DFT results

compound & space group & case & functional & result \\
\hline
L10 NiFe & P4/mmm & +3% uniaxial strain along [100], other dimensions held & MACE-MPA-0 (machine-learned potential) & lowest q = 0 optical phonon frequency ν$_{opt}$ (minus sign if imaginary) 159.6 cm^-1 \\
Hg$_3$STe$_2$ & C2 & - & DFT (PBEsol) & lowest q = 0 optical phonon frequency ν$_{opt}$ (minus sign if imaginary) 24.49 cm^-1 \\
ordered TaSi$_{0.5}$Ge$_{1.5}$ & C2 & - & DFT (PBEsol) & lowest q = 0 optical phonon frequency ν$_{opt}$ (minus sign if imaginary) 103.2 cm^-1; λ$_{ep}$ 0.572; mean free path of electrons at room temperature 5.533 nm \\
B1 CdSe & - & under biaxial strain of +2.4% in the (110) plane, other dimensions fixed & hybrid DFT (HSE06) & lowest q = 0 optical phonon frequency ν$_{opt}$ (minus sign if imaginary) 32.49 cm^-1 \\
Mo$_4$W$_2$Nb & C2/m & - & PET-MAD-S 1.6 (machine-learned potential) & lowest q = 0 optical phonon frequency ν$_{opt}$ (minus sign if imaginary) 93.82 cm^-1 \\
BiSnIn & F-43m & - & DFT (PBEsol) & lowest q = 0 optical phonon frequency ν$_{opt}$ (minus sign if imaginary) 51.00 cm^-1 \\
InB$_4$N$_5$ & Imm2 & - & DFT (PBEsol) & lowest q = 0 optical phonon frequency ν$_{opt}$ (minus sign if imaginary) 158.6 cm^-1; average high-frequency dielectric constant 5.674; κ$_l$,avg (300 K) 73.59 W m-1 K-1; direction-averaged lattice contribution to the thermal conductivity at room temperature with every element isotopically pure 78.74 W m-1 K-1; long-wavelength index of refraction (isotropic average) 2.382 \\
ordered Hg$_{0.75}$Zn$_{0.25}$S$_{0.5}$Te$_{0.5}$ & Pmm2 & under biaxial strain of +2.4% in the (001) plane, other dimensions fixed & DFT (PBEsol) & lowest q = 0 optical phonon frequency ν$_{opt}$ (minus sign if imaginary) 17.36 cm^-1 \\
ordered Cd$_{0.25}$Hg$_{0.25}$Zn$_{0.5}$Te & P-42m & - & Stillinger-Weber (force field) & lowest q = 0 optical phonon frequency ν$_{opt}$ (minus sign if imaginary) 65.01 cm^-1 \\
Au$_3$Nb & P4/mmm & - & HISS & lowest q = 0 optical phonon frequency ν$_{opt}$ (minus sign if imaginary) 69.81 cm^-1 \\
ordered Zn$_{0.5}$Hg$_{0.5}$PbO$_3$ & R3 & - & SevenNet-l3i5+D3(BJ) (machine-learned potential) & lowest q = 0 optical phonon frequency ν$_{opt}$ (minus sign if imaginary) 49.73 cm^-1 \\
TaLiTe$_2$ & P6$_3$/mmc & - & DFT (r2SCAN) & lowest q = 0 optical phonon frequency ν$_{opt}$ (minus sign if imaginary) 30.65 cm^-1 \\